Computed values

TaKSe₃ (space group R3m, #160) by DFT-r2SCAN -> formation energy from the elements -0.95 eV per atom
V2CoB6 (space group P6/mmm) by DFT-r2SCAN -> formation energy from the elements -0.52 eV per atom
V2Os (space group I4/mmm) by r²SCAN+rVV10 -> formation energy from the elements -0.42 eV per atom
Cs₂PdBr₄ (cesium tetrabromopalladate(II)) (space group P4/mmm, #123) by HSEsol -> formation energy from the elements -1.39 eV per atom